Computed values

compound, space group, system, method, remark, result
hexagonal Al2InN3, P63mc, (10-10) face, DFT (r2SCAN), -, surface ionization energy 4.73 eV
Rb2PdGeO4, P42/n, (111) surface, DFT (r2SCAN), -, surface ionization energy 2.77 eV
cubic BeZn3S4, P-43m, "(110) face, ZnBeS2 termination above S, from the bulk band edges", hybrid DFT (HSE06), -, surface ionization energy 6.91 eV
orthorhombic C8H6Br2CdN4, Cmcm, "(001) face, Br termination above CdC8N4H6, from the bulk band edges", r2SCAN+rVV10, -, surface ionization energy 7.16 eV
trigonal UNa2F6, P-3, "(10-10) face, a half-occupied layer of Na termination above 2 F, from the bulk band edges", r2SCAN+U, -, surface ionization energy 5.20 eV
hulsite (Fe3O5B), -, "(001) face, 2 O termination above Fe, from the bulk band edges", r2SCAN+U, -, surface ionization energy 5.63 eV
orthorhombic Ba4SbCl5, Immm, (011) face, DFT (r2SCAN), -, surface ionization energy 4.11 eV
tetragonal PdSrF4, I4/mcm, "(112) face, F termination above 2 F, from the bulk band edges", DFT (r2SCAN), -, surface ionization energy 6.11 eV
monoclinic ordered Mg0.125Zn0.875O, Cm, "(010) face, MgZn3O4 termination above Zn4O4, from the bulk band edges", hybrid DFT (HSE06), -, surface ionization energy 6.74 eV
monoclinic Sb2SeTe2, P2/m, "2D form, 2L", rVV10, -, surface ionization energy 5.15 eV
cubic zinc peroxide, -, "(100) face, O termination above Zn, from the bulk band edges", hybrid DFT (HSE06), -, surface ionization energy 6.51 eV
rhombohedral TiNiBi2O6, R3, "(11-20) face, a half-occupied layer of O termination above O, from the bulk band edges", r2SCAN+U, -, surface ionization energy 5.87 eV
BaSi2-type strontium digermanide, -, "(101) face, Ge termination above 3 Ge, from the bulk band edges", hybrid DFT (HSE06), -, surface ionization energy 4.02 eV
monoclinic TeSeO, P21/m, "(001) face, Se termination above Te, from the bulk band edges", hybrid DFT (HSE06), -, surface ionization energy 6.27 eV
LaFI2, -, "2D form, 2L, parallel, top-layer I over bottom-layer La", vdW-DF-cx, -, ionization energy 6.50 eV
wolframite-type scandium tantalate, -, "(011) face, O termination above Sc, from the bulk band edges", DFT (r2SCAN), -, surface ionization energy 6.42 eV
monoclinic Sn2Mg2As3P, C2, "(100) face, a half-occupied layer of As termination above MgSn, from the bulk band edges", r2SCAN+rVV10, -, surface ionization energy 5.43 eV
K2Mg(CO3)2·4H2O, P21/c, "(10-1) surface, ending in H over H, O2H2, O and KC, from the bulk band edges", r2SCAN+rVV10, -, surface ionization energy 5.61 eV
tetragonal PbIn2F4, I4/mmm, "2D form, 2L", rVV10, -, surface ionization energy 5.04 eV
InAl2P3, Cc, "(101) surface, ending in P over InAl2P, from the bulk band edges", hybrid DFT (HSE06), -, surface ionization energy 6.00 eV
monoclinic Ga2In2SSe3, Pm, "2D form, 2L", PBEsol+D3(BJ), doubtful, surface ionization energy 5.65 eV
AgAl5S8, F-43m, "(100) surface, ending in half a plane of Ag over 2 S, from the bulk band edges", hybrid DFT (HSE06), -, surface ionization energy 5.95 eV
cubic LaSr3P3, P213, "(100) face, a half-occupied layer of P termination above SrLa, from the bulk band edges", hybrid DFT (HSE06), -, surface ionization energy 3.77 eV
tetragonal tristrontium silicate, P4/ncc, "(101) face, a half-occupied layer of O termination above O, from the bulk band edges", DFT (r2SCAN), -, surface ionization energy 5.06 eV